Computed values

## orthorhombic CrTlO$_{3}$ (#62)
r²SCAN+U+rVV10 results
magnetic moment: 0.00 μB/formula unit

## rhombohedral FePd (#166)
r²SCAN results
remark: not the ground state
magnetic moment: 0.00 μB/formula unit

## hexagonal CuCo (#187)
GGA-PBEsol results
magnetic moment: 1.56 μB/formula unit

## UFe6Ge6 (P6/mmm)
HSE06 results
remark: another spin order may be lower
magnetic moment: 17.76 μB/formula unit

## monoclinic Fe$_{2}$Y$_{2}$Si$_{2}$B (#8)
r²SCAN results
magnetic moment: 0.08 μB/formula unit

## Li3Tm4Te8 (P-3m1)
r²SCAN+rVV10 results
remark: 4f moments left out
magnetic moment: 0.00 μB/formula unit

## tetragonal MoHgO$_{4}$ (#88)
r²SCAN results
magnetic moment: 0.00 μB/formula unit

## orthorhombic PdCu$_{5}$Y$_{2}$Ba$_{4}$O$_{14}$ (#69)
r²SCAN+U results
magnetic moment: 1.25 μB/formula unit

## tetragonal AlCuGe$_{2}$As$_{4}$ (#82)
r²SCAN results
magnetic moment: 0.00 μB/formula unit

## ZnF2 (Pa-3)
r²SCAN results
magnetic moment: 0.00 μB/formula unit

## monoclinic HgNpP$_{2}$O$_{8}$ (#12)
r²SCAN results
magnetic moment: 0.00 μB/formula unit

## cubic RuW (#221)
LDA results
magnetic moment: 0.00 μB/formula unit